First-principles data

Q: What does r²SCAN+rVV10 give for HgNpO2(TeO3)2 (C2/m)?
A: The Te-site V$_{zz}$ is -46.3 ×10²¹ V/m² and the (V$_{xx}$ − V$_{yy}$)/V$_{zz}$ at the Te site is 0.11.